Formula	Space group	Theory	Result
orthorhombic sodium hydrogen selenide	Ama2	r2SCAN+rVV10	unit cell volume (Z = 4) 293.6 Å³
La2MnAlO6	P4/mmm	PBEsol	unit-cell volume 110.5 Å³; number of atoms in the cell 10
rhombohedral CdZnSeTe	R3m	PBE	cell volume (hexagonal axes) 360.2 Å³; number of formula units Z 3
2H-copper scandium oxide	P6_3/mmc	r2SCAN	cell volume V 102.2 Å³; number of atoms in the cell 8